Compound  Space group  Functional  Result
triclinic SnGe2SiO8  P-1, No. 2  CHGNet 0.3.0 (machine-learned potential)  unit cell volume 119.1 Å³; number of formula units Z 1
CuAu2SbO4  P1  r2SCAN  unit cell volume 121.5 Å³; number of formula units Z 1; volume per atom 15.19 Å³
InGa3Al2P6  C2  PBEsol  unit cell volume (Z = 2) 504.8 Å³
rhombohedral KPd2Sn  R-3m, No. 166  r2SCAN  unit cell volume (hexagonal axes) 321.0 Å³; number of formula units Z 3